Calculated properties

* Mn2 S6 Sn1 in #12, temp. 300 K: r2SCAN+rVV10 cubic forces at classical thermal displacements percent of harmonic 17, four phonon percent of heat carrying phonons scattering 4, tunnelling percent of conductivity 1